{"compound": "Si→Al substitution at the ScSi(010)/Si(001) junction interface", "system": "1.69×10¹⁴ cm⁻²", "method": "HSE06 hybrid DFT", "remark": "a nearly equal site gives another shift; the reference site may not be converged; a lone dopant may differ; an idealized interface; the same calculation in r2SCAN failed its lab check", "dopant segregation energy (interface minus Si bulk) [eV]": -1.29, "ΔE_seg (ScSi bulk → interface) [eV]": -0.98, "relative solute energy in bulk ScSi (solute in bulk Si taken as zero) [eV]": -0.30}
{"compound": "interstitial oxygen at the interface of GaAs grown on (110)-oriented germanium", "system": "1.46×10¹⁴ cm⁻²", "method": "HSE06 hybrid DFT", "dopant segregation energy (interface minus Ge bulk) [eV]": -0.22, "ΔE_seg (GaAs bulk → interface) [eV]": -0.70, "relative solute energy in bulk GaAs (solute in bulk Ge taken as zero) [eV]": 0.48, "band line-up shift (GaAs minus Ge) [eV]": 0.04}
{"compound": "S in place of Si at the interface of NiSi(212) on Si(001)", "system": "0.56×10¹⁴ per cm²", "method": "r2SCAN meta-GGA", "remark": "the contact is strongly strained; an idealized interface; this method failed its lab check", "dopant segregation energy (interface minus Si bulk) [eV]": -1.65, "ΔE_seg (NiSi bulk → interface) [eV]": -1.16}
{"compound": "Pt-site Zr at the interface of PtSi(110) with Si0.5Ge0.5(111)", "system": "1.25×10¹⁴ cm⁻²", "method": "HSE06 hybrid DFT", "remark": "another sort of site lies lower; an idealized interface; the same calculation in r2SCAN failed its lab check", "ΔE_seg (PtSi bulk → interface) [eV]": -0.76}
{"compound": "Cl as an interstitial at the interface of Ge on Si(110)", "system": "1.59×10¹⁴ per cm²", "method": "r2SCAN meta-GGA", "remark": "another sort of site lies lower", "dopant segregation energy (interface minus Si bulk) [eV]": -0.12, "dopant segregation energy (interface minus Ge bulk) [eV]": 0.00, "impurity energy in bulk germanium relative to bulk silicon [eV]": -0.12}
{"compound": "zinc substituted for germanium or silicon at the interface of Si0.5Ge0.5 grown on Si(110)", "system": "0.6×10¹⁴ cm⁻²", "method": "r2SCAN meta-GGA", "remark": "the alloy is an ordered stand-in", "dopant segregation energy (interface minus Si bulk) [eV]": -0.47, "ΔE_seg (Si0.5Ge0.5 bulk → interface) [eV]": 0.03}
{"compound": "interstitial H at the SiO2/Si0.75Ge0.25(001) interface", "system": "0.83×10¹⁴ cm⁻²", "method": "r2SCAN meta-GGA", "remark": "another sort of site lies lower; an idealized interface; this method failed its lab check", "ΔE_seg (Si0.75Ge0.25 bulk → interface) [eV]": -0.40, "electron potential energy step due to the dopant, SiO2 side minus Si0.75Ge0.25 side [eV]": 0.00}
{"compound": "Sn substituting for Ga or In at the In0.25Ga0.75As/GaAs(001) interface", "system": "1.56×10¹⁴ cm⁻²", "method": "HSE06 hybrid DFT", "ΔE_seg (GaAs bulk → interface) [eV]": -0.07, "ΔE_seg (In0.25Ga0.75As bulk → interface) [eV]": 0.06, "dopant energy in bulk In0.25Ga0.75As relative to bulk GaAs [eV]": -0.13}
{"compound": "Sn substituting for Si at the C54-TiSi2(311)/Si(111) interface", "system": "1.3×10¹⁴ cm⁻²", "method": "HSE06 hybrid DFT", "remark": "the contact is strongly strained; an idealized interface; the same calculation in r2SCAN failed its lab check", "dopant segregation energy (interface minus Si bulk) [eV]": -0.48, "segregation energy E_seg referenced to C54-TiSi2 bulk (negative = favors interface) [eV]": -0.82, "dopant partitioning energy, C54-TiSi2 relative to Si [eV]": 0.34}
{"compound": "interfacial As-site C in the Al0.5Ga0.5As/GaAs(001) heterostructure", "system": "0.78×10¹⁴ cm⁻²", "method": "r2SCAN meta-GGA", "ΔE_seg (GaAs bulk → interface) [eV]": -0.24, "ΔE_seg (Al0.5Ga0.5As bulk → interface) [eV]": -0.07}
{"compound": "interstitial Cl at the In0.5Ga0.5As/InP(001) interface", "system": "1.43×10¹⁴ cm⁻²", "method": "r2SCAN meta-GGA", "remark": "a nearly equal site gives another shift", "ΔE_seg (In0.5Ga0.5As bulk → interface) [eV]": 0.16, "band offset shift (In0.5Ga0.5As − InP) [eV]": -0.10}